DFT results

hexagonal Pd2Ge [P-62m], dilute P solute
functional: r2SCAN
remark: it replaces Ge
ΔH$_{sol}$ at saturation: -0.18 eV
relaxation volume ΔV$_{rel}$: -3.5 Å³ per solute atom

Zn$_{4}$CdPd$_{2}$Rh$_{2}$Ni [P4/mmm, #123]
functional: the RPA on the bulk modulus (on r2SCAN's orbitals)
random phase approximation (RPA) bulk modulus B: 164 GPa